Task: estimate the DFT-PBEsol result for Sn2Ge3Se2Te2S [Cm].
Answer: volume of the conventional unit cell 504.4 Å³ and number of atoms in the cell 20